bismuth copper selenium oxide (BiCuOSe) (space group P4/nmm)
functional: DFT (PBEsol)
single-crystal elastic constant C33: 102 GPa
single-crystal elastic constant C44: 33.9 GPa
single-crystal elastic constant C66: 45.5 GPa